Computed values

[PET-OMat-S+D3(BJ) (machine-learned potential)] monoclinic W2MoS6 (space group Cm), (001) in-plane biaxial strain of +2.4%, no out-of-plane cell relaxation: min. optical phonon freq. at Γ (imag. as negative) = 107.7 cm^-1
[MACE-MPA-0 (machine-learned potential)] tetragonal MgCdCu2Te4 (space group I-4m2): min. optical phonon freq. at Γ (imag. as negative) = -28.41 cm^-1
[rVV10] TiPtS3Te (space group P3m1), on the lattice of ZrPtS3Te (remark: doubtful): min. optical phonon freq. at Γ (imag. as negative) = -91.46 cm^-1
[r2SCAN] tetragonal WMoPt4 (space group P4/mmm), +2.4% axial strain along [001] at fixed cross-section: min. optical phonon freq. at Γ (imag. as negative) = 34.23 cm^-1